DFT results

Within r2SCAN with HSE06 band edges, Hf substituting for Tb (HfTb) in xenotime terbium(III) phosphate is found to have a PL band width W(300 K) for hole capture by the 0 state of 0.70 eV.

Sc3AuIn2 (P4/mmm) was studied in r²SCAN, where its enthalpy of formation equals -0.64 eV per atom.

Rb3Na2LiI6 (C2/m) was studied in r2SCAN+rVV10, where its hull distance equals 37 meV/atom, its cohesive energy Ec equals 2.80 eV per atom, its volumetric mass density equals 3.81 g/cm^3 and its formation energy E_f calculated with spin–orbit coupling (SOC) equals -1.529 eV per atom.

Within optPBE-vdW, Pb substituting for Al (PbAl) (next to 11 Al, 2 Cu, 1 Ir and 1 Ru) in orthorhombic RuIrCu₂Al₈ (C222, #21) (substituted fraction x = 1/24) is found to have a density of states within about 0.4 eV of the Fermi energy of 0.391 states/eV per atom.

orthorhombic MgP₂ (Pna2₁, #33) was studied in r²SCAN, where its electron Fröhlich coupling constant equals 0.464, its electron polaron binding energy equals 19 meV, its e⁻ polaron eff. mass equals 0.70 m_0, its hole Fröhlich coupling constant equals 0.533, its polaron binding energy Ep (holes) equals 22 meV and its hole polaron effective mass equals 0.98 m_0.

Within r²SCAN, Ba3Mg4In2 (C2/m) is found to have a mean Bader charge on barium atoms of 1.08 e and a mean Bader charge on indium atoms of -2.18 e.

Conduction-band electrons in orthorhombic Sr₂InGaO₅ (Cmc2₁, #36) was studied in HSE06 + spin-orbit coupling, where its Seebeck coefficient S at T = 300 K and doping concentration 1e+18 cm⁻³ equals -350 uV/K, its Seebeck coefficient S at T = 300 K and doping concentration 1e+19 cm⁻³ equals -166 uV/K and its Seebeck coefficient S at T = 300 K and doping concentration 1e+20 cm⁻³ equals -46 uV/K.

Within PET-OMat-S (machine-learned potential), rhombohedral Sc₂InYN₄ (R3m, #160) is found to have a minimum optical phonon frequency ω_min at the Γ point (imaginary modes negative) of 94.07 cm⁻¹, a direction-averaged lattice contribution to the thermal conductivity at 300 K of 7.638 W m-1 K-1, a κ_lat ⊥ c at 300 K of 8.750 W m-1 K-1, a c-axis lattice thermal conductivity at 300 K of 5.413 W m-1 K-1 and an orientation-averaged phonon thermal conductivity at 300 K for isotopically pure material of 7.641 W m-1 K-1.

rhombohedral Ba₂SrZn₂Ge₂ (R3̄m, #166) was studied in r2SCAN+rVV10, where its mean Bader charge on barium atoms equals 0.80 e, its mean Bader charge on strontium atoms equals 1.39 e, its mean Bader charge on zinc atoms equals -0.20 e and its mean Bader charge on germanium atoms equals -1.23 e.

monoclinic Ba₄NiTa₁₀O₃₀ (C2, #5) was studied in r2SCAN+U, where its NN Ta–O separation equals 1.89 Å, its NN Ni–O separation equals 2.08 Å and its NN Ba–O separation equals 2.67 Å.

Within r2SCAN + spin-orbit coupling, monoclinic Fe₂Ni₂Pd₂Pt (C2/m, #12) is found to have an orbital magnetic moment of nickel with spins along the b axis of 0.051 μB.

orthorhombic BaNi₅Ga₃ (Cmcm, #63) was studied in r²SCAN, where its real part of the dielectric function at 633 nm equals -7.9 and its dielectric loss factor ε″ at 633 nm wavelength equals 18.

orthorhombic In₂Sn₄Bi (Cmmm, #65) was studied in r²SCAN, where its colour parameter L* equals 93, its a* equals 1, its b* equals -1 and its CIE 1976 a,b chroma equals 1.

Within r²SCAN, geikielite (magnesium titanium trioxide) (-3.6% [11̄00] uniaxial strain) is found to have a minimum optical phonon frequency ω_min at the Γ point (imaginary modes negative) of 225.3 cm⁻¹, a mean high-frequency relative permittivity of 4.374 and a zero-frequency electronic refractive index (directional average) of 2.091. Experimentally, unstrained MgTiO3 (geikielite (hexagonal), R-3) has a refractive index of 2.19 (mean index).

orthorhombic ordered NbW₁.₅Mo₀.₅ (Cmmm, #65) was studied in r²SCAN, where its Nb 4d PDOS per atom integrated over occupied states equals 4.3, its EF-referenced center of mass of the occupied Nb 4d partial DOS equals -2.36 eV, its W 5d PDOS per atom integrated over occupied states equals 4.9, its EF-referenced center of mass of the occupied W 5d partial DOS equals -2.36 eV, its Mo 4d PDOS per atom integrated over occupied states equals 5.2 and its EF-referenced center of mass of the occupied Mo 4d partial DOS equals -2.66 eV.

orthorhombic sodium tribromide (Pnma, #62) was studied in r2SCAN+rVV10, where its effective mass of holes in the a direction equals 2.6 m_0, its hole effective mass along [001] equals 5.2 m_0 and its b-axis hole effective mass equals 5.4 m_0.